crystal & space group & functional & remark & result \\
\hline
As4CdGa4S & R3m, no. 160 & r2SCAN + spin-orbit coupling & The undoped crystal's own electrons and holes change the coefficient by 10 μV/K or more up to 10¹⁸ per cm³ at 900 K, and the second set's often at heavier doping and lower temperature too. Those values hang on the gap, and on giving electrons and holes the same relaxation time. r2SCAN usually makes a gap too narrow. HSE06 gives these bands a gap of 1.17 eV & ni at 600 K 3.4e+15 cm⁻³; ni at 900 K 8.9e+16 cm⁻³ \\
AlCOSc & R-3m, no. 166 & HSE06 + spin-orbit coupling & - & ni at 600 K 1.5e+15 cm⁻³; ni at 900 K 1.2e+17 cm⁻³ \\
Sb4Te3 & R-3m, no. 166 & r2SCAN + spin-orbit coupling & The undoped crystal's own electrons and holes change the coefficient by 10 μV/K or more up to 10²⁰ per cm³ at 300 K, up to 10²⁰ at 600 K and up to 10²⁰ at 900 K, and the second set's often at heavier doping and lower temperature too. Those values, of which some even have their sign reversed, hang on the overlap, and on giving electrons and holes the same relaxation time. r2SCAN can close a real gap. HSE06 gives these bands no gap & ni at 300 K 3.1e+19 cm⁻³; ni at 600 K 5e+19 cm⁻³; ni at 900 K 8.9e+19 cm⁻³ \\
Ag2F6Pd & P4_2/mnm, no. 136 & r2SCAN + spin-orbit coupling & The undoped crystal's own electrons and holes change the coefficient by 10 μV/K or more up to 10¹⁸ per cm³ at 600 K and up to 10²⁰ at 900 K, and the second set's often at heavier doping and lower temperature too. Those values, of which some even have their sign reversed, hang on the gap, and on giving electrons and holes the same relaxation time. r2SCAN usually makes a gap too narrow; The holes are so heavy that they may hop rather than move in bands, which the calculation assumes & ni at 600 K 9.9e+16 cm⁻³; ni at 900 K 4.1e+18 cm⁻³ \\
MgAgAs-type ErPdSb & - & r2SCAN + spin-orbit coupling & The undoped crystal's own electrons and holes change the coefficient by 10 μV/K or more up to 10¹⁸ per cm³ at 300 K, up to 10¹⁹ at 600 K and up to 10²⁰ at 900 K, and the second set's often at heavier doping and lower temperature too. Those values hang on the gap, and on giving electrons and holes the same relaxation time. In the DFT code and without spin-orbit coupling, HSE06 gives these bands a gap of 0.43 eV & ni at 300 K 3.9e+17 cm⁻³; ni at 600 K 8.1e+18 cm⁻³; ni at 900 K 2.9e+19 cm⁻³ \\
ClHSc & R-3m, no. 166 & HSE06 + spin-orbit coupling & - & ni at 300 K 4.6e+20 cm⁻³; ni at 600 K 5e+20 cm⁻³; ni at 900 K 5.7e+20 cm⁻³ \\
BaSr2CaSb2O & I4mm & HSE06 + spin-orbit coupling & - & ni at 600 K 1.1e+14 cm⁻³; ni at 900 K 1.4e+16 cm⁻³ \\
GeP4SiZn2 & I-4, no. 82 & HSE06 + spin-orbit coupling & - & ni at 900 K 6.7e+14 cm⁻³ \\
AgAlCdTe3 & Cm, no. 8 & HSE06 + spin-orbit coupling & - & ni at 600 K 1.1e+14 cm⁻³; ni at 900 K 1.3e+16 cm⁻³ \\
NaCdSb & Pnma & HSE06 + spin-orbit coupling & - & ni at 300 K 1.1e+15 cm⁻³; ni at 600 K 2.8e+17 cm⁻³; ni at 900 K 2.6e+18 cm⁻³ \\
Sn2P2Se6 & P21/c & r2SCAN + spin-orbit coupling & The undoped crystal's own electrons and holes change the coefficient by 10 μV/K or more up to 10¹⁸ per cm³ at 900 K, and the second set's often at heavier doping and lower temperature too. Those values hang on the gap, and on giving electrons and holes the same relaxation time. r2SCAN usually makes a gap too narrow. HSE06 gives these bands a gap of 1.67 eV & ni at 900 K 5.2e+16 cm⁻³ \\
AgGaSeTe & Cc, no. 9 & HSE06 + spin-orbit coupling & - & ni at 600 K 8.1e+13 cm⁻³; ni at 900 K 9.1e+15 cm⁻³ \\
Cu2WSe4 & I-42m & r2SCAN + spin-orbit coupling & The undoped crystal's own electrons and holes change the coefficient by 10 μV/K or more up to 10¹⁸ per cm³ at 900 K, and the second set's often at heavier doping and lower temperature too. Those values hang on the gap, and on giving electrons and holes the same relaxation time. r2SCAN usually makes a gap too narrow. HSE06 gives these bands a gap of 1.89 eV & ni at 900 K 1.3e+17 cm⁻³ \\
CaAl2Si2-type As2BaCd2 & - & HSE06 + spin-orbit coupling & - & ni at 600 K 2.1e+15 cm⁻³; ni at 900 K 9.5e+16 cm⁻³ \\